[r²SCAN+rVV10] PtSnS4 [C2/m]: mean on-site interatomic force constant (IFC) for Pt = 355 N/m, mean on-site interatomic force constant (IFC) for Sn = 194 N/m, mean on-site interatomic force constant (IFC) for S = 154 N/m
[r2SCAN] SrCu2Au4 [I4/mmm]: reflectivity (450 nm) = 54 %, reflectivity (550 nm) = 58 %, reflectivity (633 nm) = 69 %, reflectivity (650 nm) = 70 %
[HSE06] monoclinic BaSr2Al2P4 [C2/m, #12]: theoretical direct band gap = 1.19 eV, theoretical SOC-corrected band gap = 0.99 eV
[r2SCAN] triclinic Zr4O5N2 [P1, #1]: hole mass 17° off [01−1] = 1.3 mₑ, mh* (15° from a*) = 1.9 mₑ, hole mass 20° off [011] = 3.9 mₑ
[r2SCAN] Na2PdH2F8 [C2/m]: hole eff. mass (b direction) = 18 mₑ, mh* (22° from c*) = 37 mₑ
[PBEsol] LaPt4Ag [F-43m]: formation energy = -0.70 eV atom⁻¹
[r²SCAN with HSE06 band edges] triclinic CaBi6V4O20 [P-1, #2], Ca_Bi, site 2i at 0.42 0.79 0.07 (remark: further charges may be stable): transition level ε(+/−) measured down from the CBM = 3.67 eV
[r²SCAN+rVV10] triclinic Na4Ge2Se5 [P-1, #2]: volume = 24.6 A^3/atom